Computed values

With r2SCAN+U, we obtain for monoclinic Ti2CeO6 (No. 12) a magnetic moment per formula unit of 0.00 μB.
Calculations on cubic RhPtFeGe (No. 216) with LDA (VWN) (remark: another spin order may be lower) yield a total spin moment of 3.12 μB per formula unit.
Calculations on tetragonal InCo2MnN (No. 123) with DFT-PBEsol yield a magnetic moment of 3.5 μB per formula unit.
Calculations on HgZn3Te4 (Pmn21) with DFT (r2SCAN) yield a magnetic moment per formula unit of 0.00 μB.
Calculations on monoclinic Ru2O5 (No. 15) with DFT (r2SCAN) yield a total magnetic moment per formula unit of 0.00 μB.
With DFT (r2SCAN), we obtain for monoclinic Ga4SrO7 (No. 15) a magnetic moment per formula unit of 0.00 μB.
With DFT (r2SCAN), we obtain for Bi2FeTe4 (Pnma) a net magnetic moment of 0.00 μB per formula unit.
With DFT-PBEsol, we obtain for Pr2TbTaN4 (C2/c) (remark: 4f moments left out) a total magnetic moment of 0.00 μB/formula unit.
Calculations on HfZrVSe6 (R3) with r2SCAN+D3(BJ)+SOC (remark: doubtful: the cells may be in different spin or electronic states, so their differences needn't come from the stated change; another spin order may be lower) yield a magnetic moment per formula unit of 1.15 μB.
With r2SCAN+U, we obtain for perovskite rubidium manganese trifluoride a magnetic moment per formula unit of 0.00 μB.
With r2SCAN+rVV10, we obtain for defect chalcopyrite zinc gallium telluride a total spin moment per formula unit of 0.00 μB.
Calculations on Co4PdPt3 (Cm) with SOGGA (remark: another spin order may be lower) yield a magnetic moment per formula unit of 9.07 μB.
With DFT (r2SCAN), we obtain for hexagonal Co3Mo (No. 187) (remark: other calculations of this phase find no net moment) a total magnetic moment of 4.84 μB per formula unit.
Calculations on triclinic Na3Ge3TaSi2O14 (No. 1) with DFT (r2SCAN) yield a net magnetic moment per formula unit of 0.00 μB.
With revPBE+D3, we obtain for full-Heusler SnMnRh2 (remark: in its own antiferromagnetic order) a total spin moment of 0.00 μB/formula unit.
With v2-sregTM, we obtain for tetragonal Pt6NiFe (No. 139) (remark: another spin order may be lower) a net moment of 6.20 μB/formula unit.